Simulation summary

Calculations on thallium carbonate (Tl2CO3) in C2/m, #12 with HSE06 yield a net magnetic moment per f.u. of 0.00 μB.